First-principles data

| crystal | symmetry | case | functional | remark | result |
|---|---|---|---|---|---|
| Co2Cu2NiAg | Amm2 | SL with (m, n) = (1, 1) | vdW-DF-cx | - | electronic DOS in a window of about ±0.4 eV centered on the Fermi energy 1.152 states/eV per atom; spin polarisation in the vicinity of the Fermi level -68.91 %; maximum local spin moment 1.647 Bohr magnetons |
| CrMn5Fe2 | I4/mmm | - | r²SCAN | - | magnetic moment per atom 1.35 μB per atom |
| ZnGeN2 | I-42d | - | PET-OMat-S (machine-learned potential) | - | lowest q = 0 optical phonon frequency ν_opt (minus sign if imaginary) 162.1 cm^-1; directionally averaged lattice thermal conductivity κ_L at room temperature 46.74 W/(m·K); κ_lat ⊥ c at room temperature 44.95 W/(m·K); c-axis phonon thermal conductivity κ_ph at room temperature 50.33 W/(m·K); direction-averaged lattice contribution to the thermal conductivity at room temperature with every element isotopically pure 50.65 W/(m·K) |
| Zr4ZnAl | I422 | - | r²SCAN | - | electric field gradient (EFG) V_zz at zirconium nuclei 5.63 ×10²¹ V/m²; Zr quadrupolar asymmetry parameter η_Q 1; magnitude of C_Q(Zr) 23.9 MHz; highest ν_NQR(Zr) 6.34 MHz; electric field gradient (EFG) V_zz at zinc nuclei 3.47 ×10²¹ V/m²; Zn quadrupolar asymmetry parameter η_Q 0.00 |
| Ag5Cr2F12 | C2/m | - | r2SCAN+U | - | rms vibrational amplitude of Ag in the a direction at 298 K 0.128 Å; rms vibrational amplitude of Ag in the b direction at 298 K 0.136 Å; Ag c-axis RMS displacement at 298 K 0.161 Å; rms vibrational amplitude of Cr in the a direction at 298 K 0.115 Å; rms vibrational amplitude of Cr in the b direction at 298 K 0.087 Å; Cr c-axis RMS displacement at 298 K 0.125 Å |
| C16H6O8Pb2 | C2/m | Cl on O's site, site 8j at 0.2 0.19 0.79 | r2SCAN+rVV10 with HSE06 band edges | - | zero-phonon line (ZPL) for hole capture at q = 0 2.08 eV; E_rel (h⁺ capture at q = 0) 0.51 eV; average phonon energy ⟨ħω⟩ for hole trapping at a defect of charge 0 114 meV; ΔE_b (classical, nonradiative hole capture, q = 0) 1.21 eV; peak photon energy emitted if hole capture by the 0 charge state is radiative 1.57 eV; PL FWHM (300 K, hole capture, initial charge 0) 0.58 eV |
| In0.208Ga1.792O3 | R-3c | chemically disordered alloy | r²SCAN | - | mean atomic volume 10.0 Å³/atom |
| Fm-3m Pt(111) on P63/mmc Ti3Al(10-10), fit 3 | - | - | r2SCAN+rVV10 | - | work of separation W_sep 6.15 J m⁻²; d_min (film–substrate) 2.55 Å; Φ(film) − Φ(substrate) 2.32 eV |
| TiVO4 | C2 | - | r2SCAN+U | - | electron effective mass along [001] 1.4 m_0; m_e* along b 1.7 m_0; m_e* (⊥ bc) 7.4 m_0 |
| CaCe2I6 | C2/m | - | r2SCAN+rVV10 | - | E_hull 14 meV per atom; cohesive energy 3.82 eV atom⁻¹; density 4.94 g/cm3 |
| Ra2PoF2 | I4/mmm | - | r2SCAN+rVV10 shifted to the HSE06 gap | - | computed onset–gap separation (E_onset − E_gap) 0.05 eV; direct absorption onset at α = 10 μm⁻¹ 3.39 eV; direct optical absorption coefficient α at λ = 589 nm 0.00 per μm; ideal solar conversion efficiency of a 0.5 micron thick PV cell without phonon-assisted absorption 9.2 % |
| Cu2MgSnTe4(110) surface | I-42m | Cu2Te2 termination above MgSnTe2, from the bulk band edges | r2SCAN+rVV10 | - | surface electron affinity 4.97 eV |
| Cu5Au2Zn | I4/mmm | - | r²SCAN | - | Bader volume averaged over Cu sites 11.5 Å³; Bader volume averaged over Au sites 18.2 Å³; Bader volume averaged over Zn sites 11.7 Å³ |
| WMoSe4 | P-6m2 | - | r2SCAN+SOC | The undoped crystal's own electrons and holes change the coefficient by 10 μV/K or more up to 10¹⁸ per cm³ at 900 K, and the second set's often at heavier doping and lower temperature too. Those values hang on the gap, and on giving electrons and holes the same relaxation time. r2SCAN usually makes a gap too narrow. HSE06 gives these bands a gap of 1.30 eV | intrinsic a-axis thermopower at 600 K -52 μV K⁻¹; intrinsic a-axis thermopower at 900 K -1 μV K⁻¹; intrinsic S_cc(600 K) -534 μV K⁻¹; intrinsic S_cc(900 K) -440 μV K⁻¹ |
| La2CuFeO6 | C2/m | - | r2SCAN+U | - | DOS effective mass m_d* of the conduction band 1.2 m_0; conduction band effective density of states N_c at room temperature 3.4e+19 cm^-3; energy offset of the next same-spin conduction band 1.29 eV; energy separation to the opposite-spin conduction band minimum 1.74 eV; hole effective mass 0.51 m_0; DOS effective mass m*_DOS (holes) 0.76 m_0 |
| Y3AlO | Cmcm | - | r²SCAN | - | logarithmic derivative of the magnetic moment with respect to volume 0.96; bulk modulus B 81.1 GPa |